Al3B3N4P2 (P3m1, No. 156) | rev-vdW-DF2 | conventional cell volume (Z = 1): 160.1 Å³
lanthanum lutetium selenide La3LuSe6 (Pnnm, No. 58) | HSEsol | volume of the conventional unit cell: 1058 Å³ | number of formula units Z: 4 | volume per atom: 26.44 Å³
MgZrPd2 (I4mm) | PBEsol | volume of the unit cell: 550.3 Å³ | number of formula units Z: 8
mitrofanovite Pt3Te4 | LDA | conventional cell volume (hexagonal axes): 481.8 Å³ | number of atoms in the cell: 21
vaesite (nickel disulphide) | r²SCAN | cell volume V: 175.0 Å³ | number of atoms in the cell: 12
titanium niobium tungsten carbide Ti2NbWC3 (Cm, No. 8) | r²SCAN | volume of the unit cell (Z = 2): 163.3 Å³
zinc-blende gallium mononitride | Tersoff (force field) | conventional cell volume: 91.03 Å³ | number of atoms in the cell: 8
titanium carbide Ti3C2 (P-3m1, No. 164) | r²SCAN | unit cell volume (Z = 1): 60.35 Å³ | volume per atom: 12.07 Å³
BaV(AsO4)2 (C2/m, No. 12) | r2SCAN+U | conventional cell volume (24 atoms): 346.1 Å³
tetragonal tungsten silicide | r²SCAN | cell volume (Z = 2): 80.46 Å³
Ir4Sb4Se3S (R3) | PBEsol | unit-cell volume (hexagonal axes, 36 atoms): 696.5 Å³
AgRu2S2Cl (I4/mmm, No. 139) | r²SCAN | unit cell volume: 235.8 Å³ | number of atoms in the cell: 12
La2CoTi3O10 (I-4m2) | SevenNet-0 (machine-learned potential) | unit cell volume: 401.7 Å³ | number of formula units Z: 2 | volume per atom: 12.55 Å³
AlBN2 (P3m1) | r²SCAN | unit-cell volume: 32.88 Å³ | number of atoms in the cell: 4
titanium carbide Ti4C3 (C2/m, No. 12) | PBEsol | unit cell volume (14 atoms): 157.5 Å³
lithium niobium oxide Li5NbO5 (C2/m, No. 12) | PBEsol | unit-cell volume: 211.5 Å³ | number of atoms in the cell: 22